PET-OMat-S (machine-learned potential) predicts that LiRh2Al (Fm-3m) has a volume of the conventional unit cell (Z = 4) of 207.4 Å³.

SevenNet-l3i5 (machine-learned potential) predicts that RbNdO₂ (R3̄m, rhombohedral) has a cell volume (hexagonal axes) of 231.4 Å³, a number of formula units Z of 3 and a volume per atom of 19.28 Å³.